First-principles data

Within PBE, orthorhombic VWZr (Imma) is found to have a volume of the unit cell (12 atoms) of 211.2 Å³.
alpha-quartz GeO2 (P3221) was studied in SevenNet-0 (machine-learned potential), where its unit-cell volume equals 128.9 Å³, its number of atoms in the cell equals 9 and its volume per atom equals 14.32 Å³.